zircon-type CaCrO4: theory against experiment

Entropy at 300 K
- calculated, PBEsol: 121.5 J/(K mol CaCrO4)
- calculated, r2SCAN: 119 J/(K mol CaCrO4)
- calculated, PET-OMAD-S (machine-learned potential): 122.2 J/(K mol CaCrO4)
- lab: 134 J/(mol K) (standard entropy, tetragonal)
- lab: 133.9 J/(mol K) (standard entropy, 298 K)

Lattice constant c
- calculated, r2SCAN: 6.279 Å
- calculated, PBE: 6.314 Å
- calculated, PBEsol: 6.221 Å
- lab: 6.29 Å (chromatite)
- lab: 6.34 Å (ZrSiO4 type)
- lab: 6.35 Å (H0_3 type)
- lab: 6.26 Å (chromatite, zircon type)

Density
- calculated, HSE06+D3: 3.24 g/cm³
- calculated, PBEsol: 3.191 g/cm³
- calculated, r2SCAN+U: 3.17 g/cm³
- calculated, r2SCAN+rVV10: 3.22 g/cm³
- calculated, HSE06: 3.15 g/cm³
- calculated, r2SCAN: 3.17 g/cm³
- calculated, r2SCANh: 3.19 g/cm³
- calculated, PBE: 3.05 g/cm³
- lab: 3.22 g/cm³ (293 K)
- lab: 3.12 g/cm³
- lab: 3.14 g/cm³ (chromatite)